Calculated properties

| Compound | Space group | System | Functional | Result |
|---|---|---|---|---|
| kesterite-type SnMgCu2Se4 | - | (110) face, Se-terminated, with CuMg beneath, from the bulk band edges | HSE06 | surface EA 5.22 eV |
| Hf4C2AsTe | P-6m2 | Ti substituting for Hf (site 1 of 2), 1 in 16 | r2SCAN+SOC | density of states N(E) averaged over approximately E_F ± 0.4 eV 0.309 states/eV per atom |
| orthorhombic SnHgPb2S4 | Pmm2, no. 25 | - | HSE06 | calculated energy gap 0.00 eV |
| tetragonal ZnPtRhTi | I-4m2, no. 119 | - | r²SCAN | Rh–Zn nearest-neighbor distance 2.67 angstrom; Ti–Pt nearest-neighbor distance 2.67 angstrom; Ti–Rh nearest-neighbor distance 2.67 angstrom |
| monoclinic CoLi2GeS4 | Pc, no. 7 | - | r²SCAN | bulk-to-shear modulus ratio 2.15; longitudinal elastic wave velocity (v_l) 5.07 km/s; shear sound velocity 2.72 km/s; mean sound velocity v_m 3.04 km/s; characteristic Debye temperature Θ 334 K; κ_ph,min 0.80 W/m·K |
| rhombohedral Cu3SrBa2As3 | R32, no. 155 | R32 ordering, 42% unlike pairs | TM | calculated energy gap 0.00 eV |
| tetragonal Ru5CoNb2B2 | P4/mbm, no. 127 | - | r²SCAN | Ru–B nearest-neighbor distance 2.16 angstrom; Co–Ru nearest-neighbor distance 2.56 angstrom; Nb–B nearest-neighbor distance 2.59 angstrom |
| Th4Sb3N4 | Amm2 | 121Sb Mössbauer spectrum | r²SCAN | average Mössbauer isomer shift (IS) referenced to InSb -0.75 mm/s |
| AgInSn5 | P4/mmm | - | HSE06 | density of states N(E) averaged over approximately E_F ± 0.2 eV 0.396 states/eV per atom |
| orthorhombic VPbO3Cl | Pnma, no. 62 | - | r2SCAN with spin–orbit coupling | energy separation of the spin-split valence bands 0.00 meV; valence-band spin-splitting constant 0.00 eV Å; conduction-electron spin splitting 0.00 meV; CB spin-splitting coefficient α 0.00 eV Å |
| tetragonal IrRhNbTa | I-4m2, no. 119 | - | r²SCAN | Im ε_inter at ħω = 3 eV 23; Im ε_inter at ħω = 5 eV 12 |
| tetragonal Al4InSb3As2 | I-4m2, no. 119 | - | r²SCAN | softest optical mode frequency at q = 0 (negative if unstable) 51.73 1/cm |